{"formula": "orthorhombic MoHfC", "sg": "Fmmm", "xc": "DFT-PBEsol", "lattice constant a [Å]": 5.056, "lattice constant b [Å]": 7.709, "lattice constant c [Å]": 7.829, "density [g/cm³]": 12.47, "mean distance to the nearest neighbour [Å]": 2.382}
{"formula": "A15 IrTi3(3 1 0) surface", "xc": "DFT-PBEsol", "work function [eV]": 3.82}